Simulation summary

With r2SCAN, we obtain for Am2SiO4(CO3) (P-1) an energy above hull (E_hull) of 0.0 meV atom⁻¹, an atomisation energy per atom of 6.14 eV atom⁻¹, a calculated density of 7.86 g cm⁻³ and a formation energy E_f calculated with spin–orbit coupling (SOC) of -2.820 eV atom⁻¹.